Computed values

When a substitutional Al impurity at the Zr site (Al(Zr)) in ordered Hf0.5Zr0.5O2 (P21, No. 4) is calculated with r2SCAN with HSE06 band edges (remark: further charges may be stable), the (+/-) transition level above the valence band is 1.17 eV and the (+/-) transition level below the conduction band is 4.54 eV.

We ran HSE06 hybrid DFT on SrCuO2 (Cmcm) and found that its lowest zone-center optical phonon frequency (negative if imaginary) is 86.17 cm-1.

We ran HSE06 hybrid DFT on cubic AgSbSn (F-43m, No. 216) (+0.75% axial strain in the [001] direction) and found that its strain energy is 0.236 meV/atom and its stress along the uniaxial loading direction (positive for tension) is 0.384 GPa.

We ran HSE06 hybrid DFT on trigonal AcAu2Si2Y (P-3m1, No. 164) and found that its computed band gap is 0.00 eV.

We ran r2SCAN meta-GGA on ZrNiCu4 (F-43m) and found that its first-neighbor distance r(Cu–Cu) is 2.38 Å, its minimum Ni–Cu interatomic distance is 2.81 Å and its minimum Zr–Cu interatomic distance is 2.81 Å.

We ran r2SCAN meta-GGA on a neutral vacancy on the P sublattice (V(P)) (site 5 of 5) in monoclinic AsGa6In2P7 (Cm, No. 8) (32-atom cell, chemical potentials of the pure elements) and found that its formation energy E_f is 3.08 eV.

When monoclinic Br2ILa2N (C2/m, No. 12) is calculated with r2SCAN+rVV10, the electron effective mass along b is 1.2 m_e, the electron mass 4° off the [10−1] direction is 4.0 m_e and the electron mass 20° off the [101] direction is 7.3 m_e.

We ran r2SCAN meta-GGA on monoclinic Cd6S2Se3Te (Pm, No. 6) and found that its hole conductivity effective mass (directional harmonic mean) is 0.304 m_e.

We ran PET-OMat-S+D3(BJ) (machine-learned potential) on tetragonal GaInLi2O4 (I-4, No. 82) (P = 12 GPa) and found that its lowest zone-center optical phonon frequency (negative if imaginary) is 130.6 cm-1.

When NiO2 (P63/mmc) is calculated with r2SCAN+U+rVV10, the m_h* (ab plane) is 2.2 m_e and the m_h* along c is 2.0 m_e.

We ran r2SCAN meta-GGA on Sr2Pd6ZnB (R-3m) and found that its real part of the relative permittivity at 633 nm is -0.71 and its ε″(633 nm) is 24.

We ran HSE06+SOC on n-type carriers in tetragonal BaOSrTe (P4/nmm, No. 129) and found that its maximum power factor per unit relaxation time (PF/τ) at room temperature is 3.3 ×10¹⁰ W/(m K² s), its maximum power factor per unit relaxation time (PF/τ) at 600 K is 8.9 ×10¹⁰ W/(m K² s) and its maximum power factor per unit relaxation time (PF/τ) at 900 K is 15 ×10¹⁰ W/(m K² s).